Computed values

| formula | space group | functional | result |
|---|---|---|---|
| Y₆NiGe₂ | P-62m | PBEsol | cell volume (9 atoms) 215.7 Å³; volume per atom 23.96 Å³ |
| ordered BeSiP₁.₅Sb₀.₅ | C2 | PBEsol | cell volume 290.8 Å³; number of atoms in the cell 16; volume per atom 18.18 Å³ |
| Ge₃Si₅ | P3m1 | PET-OMat-S (machine-learned potential) | cell volume 172.4 Å³; number of formula units Z 1 |
| antifluorite Na₂Se | - | SCAN | cell volume (12 atoms) 305.5 Å³ |
| SrCu2GeS4 | I-42m | r²SCAN | cell volume (16 atoms) 325.9 Å³ |
| KSrSb | P4/nmm | r²SCAN | cell volume 265.9 Å³; number of atoms in the cell 6 |
| Y₃Co₂In₃ | P-62m | HISS | cell volume 173.3 Å³; number of formula units Z 1 |
| ZrTi₂Ru | P4/mmm | r²SCAN | cell volume (Z = 1) 68.48 Å³ |
| CdAl₂Se₄ | I-42m | r2SCAN+rVV10 | cell volume 353.9 Å³; number of atoms in the cell 14 |
| Sc5S6 | C2/m | r²SCAN | cell volume 418.9 Å³; number of atoms in the cell 22 |
| CdGa₂Se₃S | P1 | r2SCAN+rVV10 | cell volume 173.0 Å³; number of formula units Z 1; volume per atom 24.72 Å³ |
| 1T-VSe₂ | - | OFR2 | cell volume 59.16 Å³; number of formula units Z 1 |
| Hf₂Zr₄C₃N₃ | Cm | PBEsol | cell volume (24 atoms) 290.9 Å³ |
| VHf₂Se₄S₂ | C2/m | r2SCAN+rVV10 | cell volume 410.6 Å³; number of formula units Z 2; volume per atom 22.81 Å³ |
| VW2CN2 | P-6m2 | PBEsol | cell volume 57.66 Å³; number of formula units Z 1 |
| Rb₃Ti₃O(PO₄)₃(P₂O₇) | Pca2₁ | vdW-DF3-opt2 | cell volume (124 atoms) 1719 Å³ |
| MgTaGe | P4/nmm | PBEsol | cell volume (6 atoms) 109.9 Å³ |
| CsKI₃ | I4/mmm | r2SCAN+rVV10 | cell volume (20 atoms) 981.6 Å³ |
| TaPd₂Ga | P4/mmm | OFR2 | cell volume (Z = 1) 59.95 Å³; volume per atom 14.99 Å³ |
| Sn₄C₂TeSe | P-6m2 | r2SCAN+rVV10 | cell volume 160.2 Å³; number of formula units Z 1 |
| SrMo₂O₆ | Fm-3m | r²SCAN | cell volume 465.5 Å³; number of formula units Z 4; volume per atom 12.93 Å³ |
| BeCuSeTe | Cc | rSCAN | cell volume 338.1 Å³; number of atoms in the cell 16 |
| CaAl2Ge2 | P-3m1 | PET-OMat-S (machine-learned potential) | cell volume 109.7 Å³; number of atoms in the cell 5 |
| Nb4Co3Rh | Fmm2 | r²SCAN | cell volume (32 atoms) 462.0 Å³ |